SevenNet-0 (machine-learned potential) gives Ti2PtIrCu2Al2 (P-4m2) (remark: doubtful: it relaxed to a cell whose proportions differ from the given one's by over 8%) a unit cell volume of 113.9 Å³, a number of atoms in the cell of 8 and a volume per atom of 14.24 Å³.
r2SCAN+D3(BJ) gives C6H14N4O4Te2 (P-1) a unit cell volume (Z = 1) of 350.4 Å³.
r2SCAN meta-GGA gives Hf4BN2 (R-3m, no. 166) a unit cell volume (hexagonal axes, 42 atoms) of 575.8 Å³.
r2SCAN meta-GGA gives CoNi2B (Pnma, no. 62) a unit cell volume (Z = 4) of 147.8 Å³.
r2SCAN meta-GGA predicts that CdZn4Te4S (I-4, no. 82) has a unit cell volume of 552.7 Å³ and a number of formula units Z of 2.
r2SCAN meta-GGA predicts that Ti6ZnSi (Pm-3) has a unit cell volume of 125.9 Å³, a number of atoms in the cell of 8 and a volume per atom of 15.73 Å³.
r2SCAN+rVV10 gives W3S14 (Cm, no. 8) a unit cell volume (Z = 2) of 787.1 Å³ and a volume per atom of 23.15 Å³.
PET-OMAD-S (machine-learned potential) gives MgPt6Cu (Fm-3m, no. 225) a unit cell volume (32 atoms) of 465.3 Å³.